First-principles data

r2SCAN+U predicts that NiMnP2O7 [C2] has a quadrupole coupling size (Mn) of 56.9 MHz, a highest NQR line (Mn) of 16.9 MHz, a field gradient Vzz (P) of 6.30 ×10²¹ V/m² and a field gradient's asymmetry (P) of 0.10.

r2SCAN shifted to the HSE06 gap predicts that KAg2PS4 [I-42m, tetragonal] has a refractive index at 589 nm (across c) of 2.46 and a refractive index at 589 nm (along c) of 2.31.

r2SCAN predicts that Ru5AlSi4 [P4/mmm, tetragonal] has a mean Bader charge (Ru) of -1.08 e, a mean Bader charge (Al) of 2.11 e and a mean Bader charge (Si) of 0.82 e.

r2SCAN predicts that Sr4TiRuO8 [Cmmm, orthorhombic] has a volume of 13.7 Å³ per atom.

r2SCAN+rVV10 gives Ti2AlN(0001) on a TaO2(100) substrate a work of separation of 4.52 J/m², a shortest distance across of 2.12 Å and a contact potential of 0.63 eV.

r2SCAN predicts that Ca2Au3Ga [Pmm2] has an absorption of a small sphere in water (400 to 700 nm) of 25 μm²/μm³ and an absorption of a small sphere in water (700 to 1350 nm) of 8.6 μm²/μm³.

r2SCAN gives Fe3Ir2Pd [P4/mmm] a plasma frequency of 3.84 eV, a rms Fermi velocity of 3.68 ×10⁵ m/s, a resistivity times mean free path of 13.3 ×10⁻¹⁶ Ω m², a lowest plasma frequency of 3.28 eV, a highest plasma frequency of 4.78 eV and a resistivity times mean free path along best axis of 7.65 ×10⁻¹⁶ Ω m².

r2SCAN+rVV10, against HSE06's band edges predicts that a H_i center in Ca2SnTe3 [P-3m1, trigonal] has a defect's donor level, below the conduction-band bottom of 1.31 eV, a defect's acceptor level, above the valence-band top of 0.45 eV, a defect's deepest level, from the nearer band edge of 0.45 eV and a formation energy of interstitial H⁺ at the valence-band top of 1.55 eV.